crystal, symmetry, case, theory, remark, result
tetragonal GdMn4PaSi4, P4/mmm, -, r2SCAN, -, saturation magnetization 0.52 T; spin polarization at the Fermi level 0.0 %
orthorhombic C12H23N2P, Cmc21, -, r²SCAN+rVV10, -, electron density-of-states effective mass 3.7 mₑ; effective conduction band density of states (300 K) 1.8e+20 per cm³; energy of the next conduction band above the lowest one 0.16 eV; hole mass 35 mₑ; hole DOS mass mdh 14 mₑ; effective density of states in the valence band at 300 K 1.3e+21 per cm³
1H-CaAlSi, P-6m2, "(10-10) surface, ending in half a plane of Ca over Si", r2SCAN, -, work function 2.98 eV
orthorhombic AlBFe, Pmma, -, r2SCAN, -, E_form -0.14 eV atom⁻¹
tetragonal AlCo2Si, P4/mmm, -, r2SCAN, -, net spin moment 0.31 μB/atom
triclinic CuGa3Zn, P-1, -, r2SCAN, -, main component Vzz of the EFG tensor at Cu 0.79 ×10²¹ V/m²; EFG asymmetry parameter η at the Cu site 0.77; magnitude of the Cu quadrupole coupling constant 4.20 MHz; highest Cu NQR frequency 2.30 MHz; main component Vzz of the EFG tensor at Zn -3.99 ×10²¹ V/m²; EFG asymmetry parameter η at the Zn site 0.34
tetragonal Ge3Ir4La2Sb, P-4m2, -, r2SCAN, -, imaginary part of the interband dielectric function at 0.5 eV 28; imaginary part of the interband dielectric function at 0.75 eV 40; imaginary part of the interband dielectric function at 1 eV 32; imaginary part of the interband dielectric function at 1.25 eV 33; imaginary part of the interband dielectric function at 1.5 eV 24; imaginary part of the interband dielectric function at 2 eV 15
monoclinic C8H6S2, P21/c, +1.5% axial strain along [001] at fixed cross-section, rVV10, -, hole effective mass (harmonic mean over directions) 3.921 mₑ; total energy per atom referenced to zero strain 0.151 meV per atom; longitudinal stress in uniaxial tension (+) or compression (−) 0.221 GPa
cubic AlRhRuTa, F-43m, -, r2SCAN, -, net spin moment 0.18 μB/atom
Cd4SSe2Te, Pmm2, at 2 GPa, PBEsol, doubtful, hole effective mass (harmonic mean over directions) 0.149 mₑ
orthorhombic Ba3CaTe4, Cmmm, -, r²SCAN+rVV10, -, dNN(Ca–Te) 3.31 Å; dNN(Ba–Te) 3.43 Å
orthorhombic AuBaCa, Pbca, -, r2SCAN, -, Ba 5d contribution to N(EF) in states per eV per Ba atom 1.13; Ca 3d contribution to N(EF) in states per eV per Ca atom 0.53; Au 5d contribution to N(EF) in states per eV per Au atom 0.038